L21 Pd2HfAl by r²SCAN -> mass per unit volume 10.65 g/cm^3, energy above the lowest-energy combination of other phases -15 meV atom⁻¹, Fermi-level density of states 0.54 per eV per atom
Sr2SnCl6 (space group No. 189) by r²SCAN+rVV10 -> mass per unit volume 3.79 g/cm^3, energy above the lowest-energy combination of other phases 22 meV atom⁻¹, cohesive energy 4.03 eV atom⁻¹